{"compound": "ZnTe", "space_group": "I4/m", "method": "MACE-MPA-0 (machine-learned potential)", "volume of the unit cell [Å³]": 572.4, "number of formula units Z": 8}
{"compound": "TiAlS3", "space_group": "Pnma", "method": "DFT-PBEsol", "volume of the unit cell (20 atoms) [Å³]": 332.7}
{"compound": "orthorhombic Co3NiSi8", "space_group": "Pmmm, orthorhombic", "method": "MACE-MPA-0 (machine-learned potential)", "unit cell volume (12 atoms) [Å³]": 156.6}
{"compound": "tetragonal MgTaPtAu", "space_group": "P4mm, tetragonal", "method": "PET-OMat-S (machine-learned potential)", "unit cell volume [Å³]": 67.72, "number of formula units Z": 1}